First-principles data

formula	space group	functional	result
Au₃Sn₂Pb intermetallic	R32	r2SCAN+rVV10	unit cell volume (hexagonal axes, Z = 6) 842.8 Å³
Mg₂Ta₅C₆ (magnesium tantalum carbide)	R3̄m	DFT (r2SCAN)	unit cell volume (hexagonal axes, 39 atoms) 471.9 Å³; volume per atom 12.10 Å³